DFT results

## melt-quenched amorphous Fe<sub>74</sub>B<sub>13</sub>Sc<sub>13</sub>
r2SCAN meta-GGA results
remark: a learned potential made the glass
vibrational entropy at 300 K: 3.26 k_B per atom
zero-point energy: 43.2 meV/atom

## LaZnGa<sub>6</sub> (P4/mmm, No. 123)
r2SCAN meta-GGA results
energy above hull: 0.0 meV/atom
cohesive energy: 3.18 eV/atom
states at Fermi level: 0.29 per eV per atom
unenhanced Sommerfeld coefficient: 5.52 mJ/(mol K²)
density: 6.65 g/cm³

## TiTa<sub>2</sub>Mo (P4/mmm, No. 123)
PBEsol+DMFT results
electronic heat capacity coefficient γ: 14.516 mJ/(mol K²)

## GdPdAl (Pnma)
r2SCAN meta-GGA results
energy above hull: 0.0 meV/atom
cohesive energy: 4.77 eV/atom
states at Fermi level: 0.46 per eV per atom
unenhanced Sommerfeld coefficient: 3.21 mJ/(mol K²)
density: 7.98 g/cm³

## YPO<sub>4</sub>·2H<sub>2</sub>O (C2/c, No. 15)
r2SCAN+rVV10 results
vibrational entropy (50 K): 8 J/(mol K)
vibrational entropy (100 K): 37 J/(mol K)
vibrational entropy (200 K): 102 J/(mol K)
vibrational entropy (298 K): 160 J/(mol K)
vibrational entropy (600 K): 296 J/(mol K)
vibrational entropy (1000 K): 419 J/(mol K)

## La<sub>2</sub>OS<sub>2</sub> (P2<sub>1</sub>/c, No. 14)
r2SCAN meta-GGA results
vibrational entropy (50 K): 14.0 J/(mol K)
vibrational entropy (100 K): 48.0 J/(mol K)
vibrational entropy (200 K): 109.0 J/(mol K)
vibrational entropy (298 K): 152.5 J/(mol K)
vibrational entropy (600 K): 235.5 J/(mol K)
vibrational entropy (1000 K): 298.0 J/(mol K)

## Sr<sub>2</sub>Rh<sub>2</sub>GeSi (P4mm, No. 99)
PBEsol+DMFT results
electronic heat capacity coefficient γ: 7.146 mJ/(mol K²)

## NbCuIn2 (P4/mmm)
r2SCAN meta-GGA results
energy above hull: 73 meV/atom
cohesive energy: 3.81 eV/atom
states at Fermi level: 0.23 per eV per atom
unenhanced Sommerfeld coefficient: 2.16 mJ/(mol K²)
density: 8.91 g/cm³

## LaAg6Al2 (P4/mmm)
r2SCAN meta-GGA results
energy above hull: 39 meV/atom
cohesive energy: 3.35 eV/atom
states at Fermi level: 0.39 per eV per atom
unenhanced Sommerfeld coefficient: 8.28 mJ/(mol K²)
density: 7.87 g/cm³

## CaAg<sub>2</sub>F<sub>6</sub> (P-1, No. 2)
r2SCAN+rVV10 results
vibrational entropy (50 K): 20.7 J/(mol K)
vibrational entropy (100 K): 69.3 J/(mol K)
vibrational entropy (200 K): 167.4 J/(mol K)
vibrational entropy (298 K): 242.1 J/(mol K)
vibrational entropy (600 K): 388.8 J/(mol K)
vibrational entropy (1000 K): 501.3 J/(mol K)

## ScTiPt<sub>2</sub> (P2<sub>1</sub>/m, No. 11)
PET-MAD, harmonic, on a structure that the potential relaxed and DFT didn't results
ratio of the lowest phonon gap's upper edge to its lower (1 if there is no gap) by a learned potential: 1.09
zero-point energy by a learned potential: 28.6 meV per atom
vibrational entropy at 298 K by a learned potential: 144.0 J/(mol K)

## La<sub>4</sub>RuGa<sub>3</sub> (Pmm2, No. 25)
r2SCAN meta-GGA results
energy above hull: 53 meV/atom
cohesive energy: 4.39 eV/atom
states at Fermi level: 0.71 per eV per atom
unenhanced Sommerfeld coefficient: 13.44 mJ/(mol K²)
density: 6.77 g/cm³

## Fe<sub>2</sub>Ni<sub>5</sub> (C2/c, No. 15)
r2SCAN meta-GGA results
energy above hull: 74 meV/atom
cohesive energy: 4.71 eV/atom
states at Fermi level: 0.88 per eV per atom
unenhanced Sommerfeld coefficient: 14.49 mJ/(mol K²)
density: 8.79 g/cm³

## CsTl2NpI8 (P-1)
r2SCAN+U results
energy above hull: 28 meV/atom
states at Fermi level: 0.05 per eV per atom
unenhanced Sommerfeld coefficient: 1.4 mJ/(mol K²)
density: 5.53 g/cm³
states at Fermi level with spin-orbit coupling: 0.06 per eV per atom

## Sc<sub>6</sub>Pd<sub>5</sub>Sb (Cmmm, No. 65)
r2SCAN meta-GGA results
energy above hull: 57 meV/atom
cohesive energy: 4.82 eV/atom
states at Fermi level: 0.45 per eV per atom
unenhanced Sommerfeld coefficient: 12.7 mJ/(mol K²)
density: 6.83 g/cm³
formation energy with spin-orbit coupling: -0.884 eV/atom

## VFeCoGa (F-43m), +0.8% biaxial strain in the (001) plane
PBEsol+DMFT results
electronic heat capacity coefficient γ: 27.388 mJ/(mol K²)

## PtPb<sub>2</sub> (I4/mcm, No. 140)
r2SCAN meta-GGA results
energy above hull: 61 meV/atom
cohesive energy: 3.94 eV/atom
states at Fermi level: 0.48 per eV per atom
unenhanced Sommerfeld coefficient: 3.36 mJ/(mol K²)
density: 14.15 g/cm³
formation energy with spin-orbit coupling: -0.094 eV/atom

## Li6Ce4F19 (I23)
r2SCAN+U results
energy above hull: 3 meV/atom
states at Fermi level: 0.61 per eV per atom
unenhanced Sommerfeld coefficient: 41.5 mJ/(mol K²)
density: 4.98 g/cm³

## Fe<sub>2</sub>Co<sub>3</sub>(0001) slab (R-3m, No. 166), 10.1 Å thin film
PBEsol+DMFT results
remark: not the ground state
electronic heat capacity coefficient γ: 85.50 mJ/(mol K²)

## YMg<sub>2</sub>Au<sub>4</sub>Al (R-3m, No. 166)
r2SCAN meta-GGA results
energy above hull: 75 meV/atom
cohesive energy: 3.75 eV/atom
states at Fermi level: 0.33 per eV per atom
unenhanced Sommerfeld coefficient: 6.24 mJ/(mol K²)
density: 10.47 g/cm³
formation energy with spin-orbit coupling: -0.665 eV/atom

## Sr<sub>2</sub>Pd<sub>2</sub>Ge (C2/c, No. 15)
r2SCAN meta-GGA results
energy above hull: 45 meV/atom
cohesive energy: 3.85 eV/atom
states at Fermi level: 0.59 per eV per atom
unenhanced Sommerfeld coefficient: 6.90 mJ/(mol K²)
density: 6.43 g/cm³

## amorphous In11Se89
r2SCAN+rVV10 results
remark: a learned potential made the glass
vibrational entropy at 300 K: 5.35 k_B per atom
zero-point energy: 23.6 meV/atom

## Ca2Ir4Ge3Si (P-4m2)
r2SCAN meta-GGA results
energy above hull: 61 meV/atom
cohesive energy: 5.65 eV/atom
states at Fermi level: 0.40 per eV per atom
unenhanced Sommerfeld coefficient: 9.3 mJ/(mol K²)
density: 10.28 g/cm³
formation energy with spin-orbit coupling: -0.734 eV/atom

## Rh4Ni3 (Cm), at 7.5 GPa
PBEsol+DMFT results
electronic heat capacity coefficient γ: 50.323 mJ/(mol K²)